MnIr3 (space group Pmm2) was studied in r2SCAN, where its sizes of spin moments (with spin-orbit coupling, Mn) equals 3.55 μB.

Within r2SCAN, Ir2FeGa (space group I4/mmm, no. 139) is found to have a sizes of spin moments (with spin-orbit coupling, Ir) of 0.58 μB, a sizes of spin moments (with spin-orbit coupling, Fe) of 3.39 μB and a net spin moment (with spin-orbit coupling) of 4.56 μB per formula unit.

Within r²SCAN+rVV10, TlCeBr6 (space group R-3, no. 148) is found to have a sizes of spin moments (with spin-orbit coupling, Tl) of 0.18 μB, a sizes of spin moments (with spin-orbit coupling, Ce) of 0.34 μB and a net spin moment (with spin-orbit coupling) of 0.95 μB per formula unit.

Cs2CoPu3O12 (space group R-3m, no. 166) was studied in r2SCAN, where its sizes of spin moments (with spin-orbit coupling, Co) equals 2.40 μB, its sizes of spin moments (with spin-orbit coupling, Pu) equals 1.36 μB and its net spin moment (with spin-orbit coupling) equals 6.77 μB per formula unit.

Within r2SCAN, MnRh2Te2Se2 (space group C2/m, no. 12) is found to have a sizes of spin moments (with spin-orbit coupling, Mn) of 4.22 μB.

KTlUCl6 (space group P-31c) was studied in r²SCAN+U, where its sizes of spin moments (with spin-orbit coupling, U) equals 1.77 μB and its net spin moment (with spin-orbit coupling) equals 1.90 μB per formula unit.

Within r²SCAN+U, Sr2La2CoW2O12 (space group R-3m) is found to have a sizes of spin moments (with spin-orbit coupling, Co) of 2.58 μB and a net spin moment (with spin-orbit coupling) of 3.00 μB per formula unit.

CrTiVTe4 (space group Cm, no. 8) was studied in r2SCAN, where its sizes of spin moments (with spin-orbit coupling, Cr) equals 3.42 μB, its sizes of spin moments (with spin-orbit coupling, Ti) equals 0.99 μB, its sizes of spin moments (with spin-orbit coupling, V) equals 2.44 μB, its sizes of spin moments (with spin-orbit coupling, Te) equals 0.13 μB and its net spin moment (with spin-orbit coupling) equals 7.04 μB per formula unit.

NaAgPuBr6 (space group P-31c, no. 163) was studied in r²SCAN+rVV10, where its sizes of spin moments (with spin-orbit coupling, Pu) equals 3.85 μB and its net spin moment (with spin-orbit coupling) equals 3.87 μB per formula unit.

Within r²SCAN+rVV10, Rb2Ag2PaTe4 (space group C2/m) is found to have a sizes of spin moments (with spin-orbit coupling, Pa) of 0.98 μB.

Within r²SCAN+rVV10, RbCeHgSe3 (space group Cmcm, no. 63) is found to have a sizes of spin moments (with spin-orbit coupling, Ce) of 1.01 μB.

Within r2SCAN, AcPuN2Br (space group P21/m) is found to have a sizes of spin moments (with spin-orbit coupling, Pu) of 3.34 μB.